Simulation summary

| formula | symmetry | functional | remark | result |
|---|---|---|---|---|
| amorphous As30Se70 | - | r2SCAN+rVV10 | a learned potential made the glass | vibrational entropy at 300 K 5.15 k_B per atom; zero-point energy (ZPE) 25.6 meV/atom |
| AgMgY$_{2}$ | P4/mmm, no. 123 | DFT (r2SCAN) | - | energy above hull (E$_{hull}$) 14 meV/atom; atomisation energy per atom 3.41 eV per atom; total density of states (TDOS) at E$_{F}$ 0.91 per eV per atom; unrenormalized Sommerfeld coefficient γ$_{0}$ 8.60 mJ/(mol K²); density 5.02 g cm⁻³ |
| B<sub>2</sub>MgO<sub>6</sub>Zr | R-3 | DFT (r2SCAN) | - | constant-volume heat capacity (Cv, 50 K) 13 J/(mol K); constant-volume heat capacity (Cv, 100 K) 51 J/(mol K); constant-volume heat capacity (Cv, 200 K) 116 J/(mol K); constant-volume heat capacity (Cv, 298 K) 155 J/(mol K); constant-volume heat capacity (Cv, 600 K) 211 J/(mol K); constant-volume heat capacity (Cv, 1000 K) 233 J/(mol K) |
| IrSr$_{3}$LiO$_{6}$ | C2/c, no. 15 | DFT (r2SCAN) | - | constant-volume heat capacity (Cv, 50 K) 40 J/(mol K); constant-volume heat capacity (Cv, 100 K) 109 J/(mol K); constant-volume heat capacity (Cv, 200 K) 190 J/(mol K); constant-volume heat capacity (Cv, 298 K) 227 J/(mol K); constant-volume heat capacity (Cv, 600 K) 261 J/(mol K); constant-volume heat capacity (Cv, 1000 K) 270 J/(mol K) |
| Ba6In2NF | Fm-3m | r2SCAN+rVV10 | - | energy above hull (E$_{hull}$) 0.0 meV/atom; atomisation energy per atom 3.55 eV per atom; total density of states (TDOS) at E$_{F}$ 0.59 per eV per atom; unrenormalized Sommerfeld coefficient γ$_{0}$ 14.0 mJ/(mol K²); density 5.30 g cm⁻³ |
| ReKCl$_{6}$ | F-43m, no. 216 | r2SCAN+rVV10 | - | energy above hull (E$_{hull}$) 27 meV/atom; atomisation energy per atom 3.34 eV per atom; total density of states (TDOS) at E$_{F}$ 0.60 per eV per atom; unrenormalized Sommerfeld coefficient γ$_{0}$ 11.28 mJ/(mol K²); density 3.30 g cm⁻³; formation energy with SOC -1.243 eV per atom |
| Rh$_{2}$PrP$_{2}$ | P4/nmm, no. 129 | DFT (r2SCAN) | - | energy above hull (E$_{hull}$) 8 meV/atom; total density of states (TDOS) at E$_{F}$ 0.46 per eV per atom; unrenormalized Sommerfeld coefficient γ$_{0}$ 5.45 mJ/(mol K²); density 8.14 g cm⁻³ |
| Pd$_{2}$SrP$_{2}$ | I4/mmm, no. 139 | DFT (r2SCAN) | - | constant-volume heat capacity (Cv, 50 K) 43.5 J/(mol K); constant-volume heat capacity (Cv, 100 K) 81.5 J/(mol K); constant-volume heat capacity (Cv, 200 K) 109.0 J/(mol K); constant-volume heat capacity (Cv, 298 K) 117.0 J/(mol K); constant-volume heat capacity (Cv, 600 K) 122.5 J/(mol K); constant-volume heat capacity (Cv, 1000 K) 124.0 J/(mol K) |
| IrNiMg$_{2}$ | Fm-3m, no. 225 | DFT (PBEsol) | - | minimum optical phonon frequency ω$_{min}$ at the Γ point (imaginary modes negative) 144.3 cm^-1; direction-averaged CLTE at room temperature 12.52 ppm/°C; mean Gruneisen parameter ⟨γ⟩ (300 K) 1.785; C$_{p}$(300 K) 93.12 J/(mol K); entropy at 298.15 K 119.68 J/(mol K) |
| Sc$_{2}$Ag$_{2}$GeO$_{6}$ | C2/m, no. 12 | DFT (r2SCAN) | - | S$_{vib}$ at 50 K 26 J/(mol K); S$_{vib}$ at 100 K 70 J/(mol K); S$_{vib}$ at 200 K 158 J/(mol K); S$_{vib}$ at 298 K 235 J/(mol K); S$_{vib}$ at 600 K 402 J/(mol K); S$_{vib}$ at 1000 K 536 J/(mol K) |
| Ga$_{4}$Rh$_{2}$Mn | P4/mmm, no. 123 | DFT (r2SCAN) | - | energy above hull (E$_{hull}$) 25 meV/atom; atomisation energy per atom 4.15 eV per atom; total density of states (TDOS) at E$_{F}$ 0.36 per eV per atom; unrenormalized Sommerfeld coefficient γ$_{0}$ 6.02 mJ/(mol K²); density 8.57 g cm⁻³ |
| Al$_{3}$Ir$_{2}$ | P-3m1, no. 164 | DFT (r2SCAN) | - | energy above hull (E$_{hull}$) 93 meV/atom; atomisation energy per atom 5.86 eV per atom; total density of states (TDOS) at E$_{F}$ 0.55 per eV per atom; unrenormalized Sommerfeld coefficient γ$_{0}$ 6.45 mJ/(mol K²); density 9.98 g cm⁻³; formation energy with SOC -0.832 eV per atom |